Cu2ZrSTe2 (C2/m) | DFT (r2SCAN) | unit cell volume 565.8 Å³ | number of atoms in the cell 24
RuS2 (P63/mmc) | rev-vdW-DF2 | unit cell volume 105.8 Å³ | number of formula units Z 2
TiMnSn₄ (P6₂22, hexagonal) | DFT (r2SCAN) | unit cell volume (18 atoms) 392.8 Å³
Ag₃Ga₂ (R3̄, rhombohedral) | PET-MAD-S 1.6 (machine-learned potential) | unit cell volume (hexagonal axes) 799.5 Å³ | number of atoms in the cell 45
LiGa (Fd3̄m, cubic) | PET-OMat-S (machine-learned potential) | unit cell volume 241.5 Å³ | number of formula units Z 8
CdMgO₂ (P6₃/mmc, hexagonal) | hybrid DFT (HSE06) | unit cell volume 126.9 Å³ | number of atoms in the cell 8
CsRbZn₂Bi₂ (P4mm, tetragonal) | DFT (PBEsol) | unit cell volume (6 atoms) 201.2 Å³
CrB2 (R-3m) | BEEF-vdW | unit cell volume (hexagonal axes) 141.3 Å³ | number of atoms in the cell 18
CaGeN₂ (I4̄2d, tetragonal) | DFT (PBEsol) | unit cell volume (Z = 4) 208.5 Å³
Pb₃Si₅ (Cm, monoclinic) | DFT (r2SCAN) | unit cell volume 430.2 Å³ | number of atoms in the cell 16 | volume per atom 26.89 Å³
P₄O₉ (Pnma, orthorhombic) | r²SCAN+rVV10 | unit cell volume (Z = 4) 654.2 Å³
C₁₀H₁₃NOS (P1̄, triclinic) | r²SCAN+rVV10 | unit cell volume 484.1 Å³ | number of formula units Z 2
Ta₁₂C₇N (P1, triclinic) | DFT (r2SCAN) | unit cell volume 254.4 Å³ | number of formula units Z 1 | volume per atom 12.72 Å³
Cs₃Cu₂I₅ (Pnma, orthorhombic) | revPBE (remark: it relaxed far from the starting structure) | unit cell volume (40 atoms) 2076 Å³
TaAlGe (Fdd2, orthorhombic) | DFT (r2SCAN) | unit cell volume 385.0 Å³ | number of atoms in the cell 24
Sr₂Ag₂ZrS₅ (C2/m, monoclinic) | DFT (r2SCAN) | unit cell volume (Z = 2) 451.0 Å³ | volume per atom 22.55 Å³